DFT results

According to PET-OMat-S (machine-learned potential), PdNi3Au3In3 [P3m1] has a lowest optical phonon frequency at Γ (imaginary shown as negative) of 42.33 cm^-1. According to DFT-r2SCAN, lanthanum platinum germanide (LaPtGe) [Imm2] has an interband ε2 at 3 eV of 16 and an interband ε2 at 5 eV of 10. At the r2SCAN + spin-orbit coupling level, InSbSe [Pm] (remark: The undoped crystal's own electrons and holes change the coefficient by 10 μV/K or more up to 10¹⁸ per cm³ at 900 K, and the second set's often at heavier doping and lower temperature too. Those values hang on the gap, and on giving electrons and holes the same relaxation time. r2SCAN usually makes a gap too narrow. HSE06 gives these bands a gap of 1.30 eV) shows an undoped conductivity σ divided by scattering time τ at 600 K of 0.00018 ×10¹⁸ per Ω m s and an undoped conductivity σ divided by scattering time τ at 900 K of 0.0097 ×10¹⁸ per Ω m s. At the r2SCAN with independent particles and HSE06's gap, at long wavelengths level, LiInSnP2S [Pca21] (gap: HSE06, wavelength: 589, thickness: 500) shows an independent-particle refractive index in the long-wavelength limit of 2.72 and a Δn(ω→0) in the IPA of 0.041. At the r2SCAN with HSE06 band edges level, Mg incorporated on the Be sublattice (Mg_Be) in BeCN2 [I-42d] (in equilibrium with the phases into which the crystal would decompose) (remark: further charges may be stable) shows a defect formation energy at the valence band maximum (q = 0) of 0.67 eV. At the DFT-HSE06 level, C6H12CaMnO12 [C2/c] shows a calculated VBM–CBM gap of 4.49 eV. At the DD-RSH-CAM level, Cr incorporated on the Ti sublattice (Cr_Ti) in CaO6TeTi [P312] shows an E(0/+) - E_VBM of 0.97 eV, an E_CBM - E(0/+) of 5.04 eV, an E(-/0) - E_VBM of 2.59 eV, an E_CBM - E(-/0) of 3.42 eV, an E(2-/-) - E_VBM of 5.17 eV and an E_CBM - E(2-/-) of 0.84 eV. According to DFT-r2SCAN, calcium silver fluoride (CaAg4F6) [P1] has a distance to the convex hull of 52 meV/atom, a cohesive energy of the solid of 3.66 eV per atom and a theoretical density of 6.16 g cm⁻³. According to DFT-HSE06, tungsten molybdenum nitride (W2MoN6) [P-62m] has a calculated VBM–CBM gap of 1.32 eV. According to DFT-r2SCAN, TaCo2Ru intermetallic [P4/mmm] has a volume per atom of 13.1 Å³ per atom. According to DFT-r2SCAN, B15BaK7Lu2O30 [R32] has a distance between the nearest boron and oxygen atoms of 1.33 Å, a distance between the nearest lutetium and oxygen atoms of 2.18 Å, a distance between the nearest barium and oxygen atoms of 2.67 Å and a distance between the nearest potassium and oxygen atoms of 2.67 Å. At the DFT-r2SCAN level, B20 AlPt [P213] (+3.6% uniaxial strain along [111], other dimensions held) shows a density of states within about 0.2 eV of the Fermi energy of 0.208 states/eV per atom, an E(ε) − E(0) of 16.88 meV/atom and a uniaxial stress (tension positive) of 9.802 GPa. According to r2SCAN+rVV10, InCrTe2 [R-3m] has a magnetic moment per atom of 0.00 μ_B/atom. At the HSE03 level, HgPbSSe [P2/m] (at 6 GPa) shows a calculated VBM–CBM gap of 0.00 eV. At the MACE-MPA-0 (machine-learned potential) level, MgLa3Y2 intermetallic [P4/mmm] (-1.5% uniaxial strain along [110]) shows a lowest optical phonon frequency at Γ (imaginary shown as negative) of 49.33 cm^-1. According to DFT-r2SCAN, W8Mn intermetallic [I4/mmm] has an unscreened Drude plasma energy of 5.24 eV, a minimum Drude plasma frequency over polarization directions of 5.16 eV, a first (lowest) plasmon energy of 16.11 eV, a plasmonic quality factor −ε1/ε2 at 633 nm of 0.06, a solar energy absorption of an opaque layer of 37 % and a luminous transmittance of a 10 nm thick film of 20 %.